Crystal  Symmetry  Case  expt.  Theory  Remark  Theoretical band gap [eV]
Ba2CoZnO2Se2  P3m1  -  -  LDA  not the ground state; doubtful: the gap is so narrow that the bands may be crossed or inverted  0.07
spinel CdSe4Y2  -  start: r²SCAN  -  GW (G0W0@r²SCAN)  -  2.02
GeLi2Te4Tl2  Fmm2, orthorhombic  -  -  HSE06  -  0.98
Mg2PbZnTe4  Cm  -  -  DSH  -  1.85
HgS0.114Te0.886  F-43m, cubic  randomly substituted solid solution  -  HSE06  -  0.00
Ba3In2As2P2  Cm  +1.5% biaxial strain in the (001) plane, other dimensions held  -  HSE06  -  0.81
BiCoS5Y  P-1, triclinic  NSP calculation  -  r²SCAN+rVV10  -  0.00
niobium monosulfide (NbS)  P-6m2, hexagonal  [1-100] axis strained uniaxially by -0.75%  -  HISS  -  0.00
rock-salt magnesium selenide  Fm-3m, cubic  -  MgSe (zincblende, F-43m): band gap = 4.0 eV  GW (G0W0@r²SCAN)  -  3.54
Y2TeH4  R-3m  on the lattice of La2TeH4  -  optB86b-vdW+SOC  -  1.24
double perovskite strontium aluminum tantalate  -  [110] axis strained uniaxially by +2%  -  TPSSh  -  4.49
Au6BiNi3Sn2  P3m1, trigonal  -  -  HSE06  -  0.00